Calculated properties

When monoclinic LaBiO4 (021) (space group C2/c) (terminated by a half-occupied layer of O, with O, a half-occupied layer of O and O beneath) is calculated with r2SCAN, the offset of occupied surface levels above the VB edge is 0.67 eV and the tensile surface stress τ averaged over in-plane directions is 0.6 N/m.
When the (100) surface of Si2(CN2)N2 (space group Aea2) (ending in N over Si) is calculated with r2SCAN, the offset of occupied surface levels above the VB edge is 0.26 eV, the bulk CBM minus lowest unoccupied surface-state energy is 0.34 eV and the tensile surface stress τ averaged over in-plane directions is 1.1 N/m.
We ran r2SCAN on 6H-perovskite Ba3BiRu2O9 (130) (terminated by a half-occupied layer of O, with Ba3BiRu2O3 beneath) and found that its offset of occupied surface levels above the VB edge is 0.51 eV and its tensile surface stress τ averaged over in-plane directions is -0.1 N/m.
We ran r2SCAN+rVV10 on antifluorite K2Te (331) (K-terminated, with Te beneath) and found that its offset of occupied surface levels above the VB edge is 0.41 eV and its tensile surface stress τ averaged over in-plane directions is 0.1 N/m.
When monoclinic Pr(HF)(BF4)2F (100) (space group P2_1/m) (terminated by F (out of F3B), with F, B (out of FB), 2 F, F (out of FB), F2B (out of F3B) and Pr beneath) is calculated with r2SCAN (remark: 4f levels left out), the offset of occupied surface levels above the VB edge is 1.04 eV, the bulk CBM minus lowest unoccupied surface-state energy is 0.51 eV and the tensile surface stress τ averaged over in-plane directions is 0.5 N/m.
We ran r2SCAN+U on rhombohedral CrMoF6 (10-14) (space group R-3) (F-terminated, with F and CrMoF2 beneath) and found that its offset of occupied surface levels above the VB edge is 1.34 eV, its bulk CBM minus lowest unoccupied surface-state energy is 0.73 eV and its tensile surface stress τ averaged over in-plane directions is -0.3 N/m.
When the (10-2) surface of C6H16Ag2Cl4N2 (space group P21/c) (ending in 2 H (out of 3 H) over C, H (out of 3 H) and Cl) is calculated with r2SCAN+rVV10, the offset of occupied surface levels above the VB edge is 0.18 eV and the tensile surface stress τ averaged over in-plane directions is -0.1 N/m.
We ran r2SCAN+U on triclinic Fe5(PO4)4 (01-1) (space group P-1) (FeO-terminated, with O beneath) and found that its offset of occupied surface levels above the VB edge is 0.16 eV and its tensile surface stress τ averaged over in-plane directions is -0.1 N/m.
When the (111) surface of SrGa2B2O7 (space group Cmcm) (ending in half a plane of O over GaB, O, half a plane of O and O) is calculated with r2SCAN, the offset of occupied surface levels above the VB edge is 1.09 eV, the bulk CBM minus lowest unoccupied surface-state energy is 0.14 eV and the tensile surface stress τ averaged over in-plane directions is -0.3 N/m.
When tetragonal Ba2CaO2F2 (101) (space group I4/mmm) (CaO-terminated, with F beneath and, on the other side, F-terminated, with Ba beneath) is calculated with r2SCAN, the offset of occupied surface levels above the VB edge is 0.19 eV and the mean direction-averaged surface stress (tensile positive) is 0.3 N/m.